Q: What does GFN1-xTB (tight binding) give for ordered In0.2Al0.8P (space group Imm2)?
A: The min. optical phonon freq. at Γ (imag. as negative) is 62.14 1/cm.